Calculated properties

Compound	Symmetry	Functional	Result
triclinic C24H38Si2	P-1, No. 2	r²SCAN+rVV10	45 component of the elastic stiffness tensor in Voigt notation 1.2 GPa; 46 component of the elastic stiffness tensor in Voigt notation 1.8 GPa; 56 component of the elastic stiffness tensor in Voigt notation 1.2 GPa
ZrSb2	Pnnm	r²SCAN	11 component of the elastic stiffness tensor in Voigt notation 155 GPa; 12 component of the elastic stiffness tensor in Voigt notation 50.3 GPa; 13 component of the elastic stiffness tensor in Voigt notation 53.7 GPa; 22 component of the elastic stiffness tensor in Voigt notation 156 GPa; 23 component of the elastic stiffness tensor in Voigt notation 57.6 GPa; 33 component of the elastic stiffness tensor in Voigt notation 142 GPa
tetragonal Ca4 Pt1	I41/amd, No. 141	r²SCAN	11 component of the elastic stiffness tensor in Voigt notation 57.5 GPa; 12 component of the elastic stiffness tensor in Voigt notation 16.4 GPa; 13 component of the elastic stiffness tensor in Voigt notation 18.2 GPa; 33 component of the elastic stiffness tensor in Voigt notation 39.1 GPa; 44 component of the elastic stiffness tensor in Voigt notation 16.1 GPa; 66 component of the elastic stiffness tensor in Voigt notation 13.9 GPa
C2H8Co3O10S2	P21/c	r²SCAN+rVV10	11 component of the elastic stiffness tensor in Voigt notation 70.9 GPa; 12 component of the elastic stiffness tensor in Voigt notation 25.9 GPa; 13 component of the elastic stiffness tensor in Voigt notation 38.8 GPa; 22 component of the elastic stiffness tensor in Voigt notation 74.7 GPa; 23 component of the elastic stiffness tensor in Voigt notation 38.1 GPa; 33 component of the elastic stiffness tensor in Voigt notation 97.0 GPa
orthorhombic In2 Pd2 Rh1 Sn1 Y3	Amm2, No. 38	r²SCAN	11 component of the elastic stiffness tensor in Voigt notation 118 GPa; 12 component of the elastic stiffness tensor in Voigt notation 83.8 GPa; 13 component of the elastic stiffness tensor in Voigt notation 83.1 GPa; 22 component of the elastic stiffness tensor in Voigt notation 153 GPa; 23 component of the elastic stiffness tensor in Voigt notation 79.9 GPa; 33 component of the elastic stiffness tensor in Voigt notation 146 GPa
hexagonal Ga1 Sc2	P63/mmc, No. 194	r²SCAN	11 component of the elastic stiffness tensor in Voigt notation 138 GPa; 12 component of the elastic stiffness tensor in Voigt notation 74.8 GPa; 13 component of the elastic stiffness tensor in Voigt notation 32.7 GPa; 33 component of the elastic stiffness tensor in Voigt notation 144 GPa; 44 component of the elastic stiffness tensor in Voigt notation 58.0 GPa
rhombohedral Au2 Ba1 In4 Pd1	R-3m, No. 166	r²SCAN	11 component of the elastic stiffness tensor in Voigt notation 88.2 GPa; 12 component of the elastic stiffness tensor in Voigt notation 60.5 GPa; 13 component of the elastic stiffness tensor in Voigt notation 43.0 GPa; 33 component of the elastic stiffness tensor in Voigt notation 46.6 GPa; 44 component of the elastic stiffness tensor in Voigt notation 7.2 GPa; 14 component of the elastic stiffness tensor in Voigt notation 5.8 GPa
hexagonal Ag3 La1 Pd2	P6/mmm, No. 191	r²SCAN	11 component of the elastic stiffness tensor in Voigt notation 158 GPa; 12 component of the elastic stiffness tensor in Voigt notation 86.9 GPa; 13 component of the elastic stiffness tensor in Voigt notation 70.0 GPa; 33 component of the elastic stiffness tensor in Voigt notation 177 GPa; 44 component of the elastic stiffness tensor in Voigt notation 34.6 GPa
rhombohedral Hf3 S8 Ti1	R-3m, No. 166	r²SCAN+rVV10	11 component of the elastic stiffness tensor in Voigt notation 149 GPa; 12 component of the elastic stiffness tensor in Voigt notation 29.0 GPa; 13 component of the elastic stiffness tensor in Voigt notation 9.5 GPa; 33 component of the elastic stiffness tensor in Voigt notation 34.4 GPa; 44 component of the elastic stiffness tensor in Voigt notation 4.3 GPa; 14 component of the elastic stiffness tensor in Voigt notation 1.2 GPa
monoclinic Bi1 Ir2 Sb1 Zr2	Pm, No. 6	r²SCAN	11 component of the elastic stiffness tensor in Voigt notation 247 GPa; 12 component of the elastic stiffness tensor in Voigt notation 107 GPa; 13 component of the elastic stiffness tensor in Voigt notation 107 GPa; 22 component of the elastic stiffness tensor in Voigt notation 247 GPa; 23 component of the elastic stiffness tensor in Voigt notation 107 GPa; 33 component of the elastic stiffness tensor in Voigt notation 245 GPa
triclinic C5H7N5O6	P-1, No. 2	r²SCAN+rVV10	45 component of the elastic stiffness tensor in Voigt notation -4.9 GPa; 46 component of the elastic stiffness tensor in Voigt notation -3.1 GPa; 56 component of the elastic stiffness tensor in Voigt notation 3.9 GPa
triclinic Cu5 H2 Mn2 O18 P4	P-1, No. 2	r²SCAN+U	24 component of the elastic stiffness tensor in Voigt notation -16.3 GPa; 25 component of the elastic stiffness tensor in Voigt notation 0.1 GPa; 26 component of the elastic stiffness tensor in Voigt notation 14.9 GPa; 34 component of the elastic stiffness tensor in Voigt notation -2.3 GPa; 35 component of the elastic stiffness tensor in Voigt notation -11.3 GPa; 36 component of the elastic stiffness tensor in Voigt notation 2.0 GPa